Simulation summary

Formula  Symmetry  System  Method  Remark  Result
WCuNi2  I-4m2  -  DFT (r2SCAN)  without LO-TO splitting  highest-frequency Γ mode without LO–TO splitting 262 cm⁻¹
La2Y2PTeSe2  Pm  1 + 1 superlattice  DFT (r2SCAN)  -  volume 27 A^3/atom